Calculated properties

| formula | space group | method | vibrational entropy S_vib at T = 50 K [J/(mol K)] | vibrational entropy S_vib at T = 100 K [J/(mol K)] | vibrational entropy S_vib at T = 200 K [J/(mol K)] | vibrational entropy S_vib at T = 298 K [J/(mol K)] | vibrational entropy S_vib at T = 600 K [J/(mol K)] | vibrational entropy S_vib at T = 1000 K [J/(mol K)] |
|---|---|---|---|---|---|---|---|---|
| SrSi7N10 | Pc | r²SCAN | 14 | 47 | 130 | 214 | 436 | 639 |
| AgBO2 | Cc | r²SCAN | 17.6 | 38.0 | 68.8 | 92.0 | 144.0 | 189.2 |
| BaNi2Si2 | Cmcm | r²SCAN | 17.0 | 50.0 | 108.0 | 150.5 | 232.5 | 295.0 |
| rocksalt barium polonide (BaPo) | - | r²SCAN+rVV10 | 26.4 | 55.0 | 88.0 | 107.6 | 142.2 | 167.6 |